{"compound": "Ta2ZrPtSe8", "space_group": "C2", "method": "PBE+D3(BJ)", "unit cell volume (Z = 2) [Å³]": 523.2}
{"compound": "Ge11Sn3", "space_group": "Cm", "method": "PET-OMAD-S (machine-learned potential)", "unit cell volume (Z = 2) [Å³]": 704.8}
{"compound": "Sb2SiO5", "space_group": "C2/c", "method": "HSE06", "unit cell volume (Z = 4) [Å³]": 453.1}
{"compound": "NaCu3O2", "space_group": "Ibam", "method": "r²SCAN", "unit cell volume (24 atoms) [Å³]": 304.8, "volume per atom [Å³]": 12.70}
{"compound": "Sc4Ni5Zn", "space_group": "P4/mmm", "method": "r²SCAN", "unit cell volume (Z = 1) [Å³]": 147.7, "volume per atom [Å³]": 14.77}
{"compound": "Y3RhZn2", "space_group": "P4/mmm", "method": "r²SCAN", "unit cell volume [Å³]": 130.0, "number of formula units Z": 1}
{"compound": "TiPdSi2", "space_group": "Pmn2_1", "method": "PET-OMAD-S (machine-learned potential)", "unit cell volume [Å³]": 112.6, "number of formula units Z": 2}
{"compound": "Ga2AlSbTe6", "space_group": "P1", "method": "r²SCAN+rVV10", "unit cell volume [Å³]": 649.4, "number of formula units Z": 2}
{"compound": "Ba3YN3", "space_group": "P-3", "method": "r²SCAN", "unit cell volume (56 atoms) [Å³]": 1452}
{"compound": "MgV2O4", "space_group": "R3m", "method": "r²SCAN", "remark": "not the ground state", "unit cell volume (hexagonal axes, 42 atoms) [Å³]": 442.4, "volume per atom [Å³]": 10.53}
{"compound": "Cd4ZnS5", "space_group": "I-4m2", "method": "revTPSS", "unit cell volume [Å³]": 486.4, "number of formula units Z": 2, "volume per atom [Å³]": 24.32}
{"compound": "SnMoSe2Te2", "space_group": "P-6m2", "method": "rev-vdW-DF2", "unit cell volume (6 atoms) [Å³]": 150.9}
{"compound": "Mg4GaSn5", "space_group": "P4/mmm", "method": "r²SCAN", "unit cell volume [Å³]": 234.2, "number of formula units Z": 1, "volume per atom [Å³]": 23.42}
{"compound": "dithallium tritelluride (Tl2Te3)", "space_group": "Cc", "method": "r²SCAN+rVV10", "unit cell volume [Å³]": 698.0, "number of atoms in the cell": 20, "volume per atom [Å³]": 34.90}
{"compound": "strontium iron niobate (Sr2FeNbO6)", "space_group": "P4/mmm", "method": "MACE-MPA-0 (machine-learned potential)", "unit cell volume [Å³]": 132.2, "number of atoms in the cell": 10, "volume per atom [Å³]": 13.22}
{"compound": "HfNiSi4", "space_group": "R-3m", "method": "GGA-PBE", "unit cell volume (hexagonal axes, Z = 3) [Å³]": 282.2, "volume per atom [Å³]": 15.68}
{"compound": "Nb6RuZn", "space_group": "I4/mmm", "method": "r²SCAN", "unit cell volume [Å³]": 272.2, "number of formula units Z": 2}
{"compound": "KPtSi2", "space_group": "R-3m", "method": "r²SCAN+rVV10", "unit cell volume (hexagonal axes, 12 atoms) [Å³]": 268.0}
{"compound": "Y2RuP", "space_group": "Amm2", "method": "BEEF-vdW", "unit cell volume [Å³]": 168.0, "number of formula units Z": 2}
{"compound": "BaLa2Ga2As4", "space_group": "P-1", "method": "r²SCAN", "unit cell volume (Z = 8) [Å³]": 2014}
{"compound": "ScIr6SnB", "space_group": "F-43m", "method": "r²SCAN", "unit cell volume [Å³]": 519.8, "number of formula units Z": 4, "volume per atom [Å³]": 14.44}
{"compound": "CaScHf4Pt4Cu2Sn5Sb", "space_group": "P3m1", "method": "r²SCAN", "unit cell volume [Å³]": 383.2, "number of formula units Z": 1}
{"compound": "LaScNi4B4", "space_group": "C2", "method": "GGA-PBE", "unit cell volume [Å³]": 246.4, "number of atoms in the cell": 20}
{"compound": "CsCuO", "space_group": "Cmcm", "method": "r²SCAN", "unit cell volume [Å³]": 313.2, "number of atoms in the cell": 12}
{"compound": "rock-salt zirconium mononitride", "space_group": "Fm-3m", "method": "GGA-PBEsol", "unit cell volume [Å³]": 94.28, "number of formula units Z": 4, "volume per atom [Å³]": 11.79}
{"compound": "cadmium metastannate (CdSnO3)", "space_group": "Pnma", "method": "HSE06", "unit cell volume [Å³]": 241.4, "number of formula units Z": 4}
{"compound": "Heusler DyAu2In", "method": "r²SCAN", "unit cell volume [Å³]": 333.1, "number of formula units Z": 4}
{"compound": "LaRu2SiAs", "space_group": "I4mm", "method": "r²SCAN", "unit cell volume (Z = 2) [Å³]": 182.0}
{"compound": "V2Rh", "space_group": "C2/m", "method": "HSE06", "unit cell volume (Z = 4) [Å³]": 158.3}
{"compound": "HfSn3S8", "space_group": "Cm", "method": "rev-vdW-DF2", "unit cell volume [Å³]": 549.3, "number of formula units Z": 2, "volume per atom [Å³]": 22.89}
{"compound": "SrCaN4", "space_group": "C2", "method": "GGA-PBEsol", "unit cell volume (12 atoms) [Å³]": 163.8, "volume per atom [Å³]": 13.65}
{"compound": "MoPd5", "space_group": "Cmmm", "method": "GGA-PBEsol", "unit cell volume (Z = 2) [Å³]": 174.9}